Computed values

| formula | space group | case | theory | remark | result |
|---|---|---|---|---|---|
| C13H21NO4S | C2 | - | HSE06 | - | calculated bandgap energy 6.5 eV |
| C12H13N3O4 | Cc | - | r2SCAN+rVV10 | - | bulk-to-shear modulus ratio 3.01; vl 3.90 km s⁻¹; vt 1.87 km s⁻¹; average acoustic velocity 2.11 km s⁻¹; θD 299 K; lower limit of lattice thermal conductivity 0.97 W/(m·K) |
| ZrScMn2S6 | R3 | - | r2SCAN | - | shear modulus G 28.5 GPa; E 76.7 GPa; Poisson ratio 0.35; D_calc 3.61 g/cm^3; modulus of hydrostatic compression 82.8 GPa; universal anisotropy index (5G_V/GR + KV/KR − 6) 0.26 |
| Ir3FeHf4 | I4/mmm | - | r2SCAN | - | magnetic polarization J 0.16 T; spin polarization of the density of states at the Fermi level 29 % |
| Al3FeMn2 (103) | P4/mmm | - | r2SCAN | on (103), next to Mn | CH4 dissociation barrier starting from the gas-phase molecule at the r2SCAN level 1.111 eV; transition-state (TS) energy for CH4 splitting at the r2SCAN level 1.11 eV |
| ZnAg2SiTe4 | I-4 | - | r2SCAN+rVV10 with HSE06 band edges | - | p-type doping limit above the VBM 0.02 eV; n-type Fermi-level limit below the conduction band edge 0.99 eV |
| ZnMgSrF6 | P-31c | at a temperature of 300 K | r2SCAN | - | single-grain lattice thermal conductivity κl (a axis, 100 nm grain) 3.0 W/(m·K); b-axis lattice thermal conductivity of a single 100 nm grain 3.0 W/(m·K); intragranular κ_lat along the c axis (grain size 100 nm) 2.5 W/(m·K) |
| PtAgF6 | R-3 | started as R-3 | r2SCAN | - | DOS within ~0.4 eV of EF 0.698 states/eV per atom |